Calculated properties

DFT (r2SCAN) run on CaPdAu₆ (space group P4/mmm, no. 123) finished: energy above hull (E_hull) = 79 meV per atom, atomisation energy per atom = 3.64 eV per atom, density of states at the Fermi energy = 0.35 per eV per atom, bare electronic specific heat coefficient γ = 6.56 mJ/(mol K²), D_calc = 15.23 g/cm³, SOC-corrected formation energy = -0.299 eV per atom
DFT (r2SCAN) run on Ta₄MnGe (space group P4/mcc, no. 124) finished: energy above hull (E_hull) = 83 meV per atom, atomisation energy per atom = 6.67 eV per atom, density of states at the Fermi energy = 0.67 per eV per atom, bare electronic specific heat coefficient γ = 9.54 mJ/(mol K²), D_calc = 14.19 g/cm³, SOC-corrected formation energy = -0.189 eV per atom
DFT (r2SCAN) run on Ti₂Co₂Ni (space group Cmcm, no. 63) finished: energy above hull (E_hull) = 94 meV per atom, atomisation energy per atom = 5.00 eV per atom, density of states at the Fermi energy = 0.57 per eV per atom, bare electronic specific heat coefficient γ = 6.65 mJ/(mol K²), D_calc = 7.08 g/cm³
DFT (r2SCAN) run on Ti₅Cr₇ (space group P-3m1, no. 164) finished: energy above hull (E_hull) = 146 meV per atom, atomisation energy per atom = 3.84 eV per atom, density of states at the Fermi energy = 0.76 per eV per atom, bare electronic specific heat coefficient γ = 21.5 mJ/(mol K²), D_calc = 6.05 g/cm³
DFT (r2SCAN) run on La₂PdAu₃Si₄ (space group P-4m2, no. 115) finished: energy above hull (E_hull) = 36 meV per atom, atomisation energy per atom = 4.82 eV per atom, density of states at the Fermi energy = 0.41 per eV per atom, bare electronic specific heat coefficient γ = 9.6 mJ/(mol K²), D_calc = 9.32 g/cm³, SOC-corrected formation energy = -0.758 eV per atom
DFT (r2SCAN) run on Rh₂HfIn (space group Fm-3m, no. 225) finished: energy above hull (E_hull) = 23 meV per atom, atomisation energy per atom = 5.76 eV per atom, density of states at the Fermi energy = 0.67 per eV per atom, bare electronic specific heat coefficient γ = 6.28 mJ/(mol K²), D_calc = 12.42 g/cm³, SOC-corrected formation energy = -0.851 eV per atom
DFT (r2SCAN) run on Pd₅In₃ (space group Pbam, no. 55) finished: energy above hull (E_hull) = 0.0 meV per atom, atomisation energy per atom = 4.04 eV per atom, density of states at the Fermi energy = 0.41 per eV per atom, bare electronic specific heat coefficient γ = 7.68 mJ/(mol K²), D_calc = 10.88 g/cm³
DFT (r2SCAN) run on ordered Rh₂As₀.₅P₀.₅ (space group P4/mmm, no. 123) finished: energy above hull (E_hull) = 11 meV per atom, atomisation energy per atom = 5.34 eV per atom, density of states at the Fermi energy = 0.32 per eV per atom, bare electronic specific heat coefficient γ = 2.22 mJ/(mol K²), D_calc = 9.78 g/cm³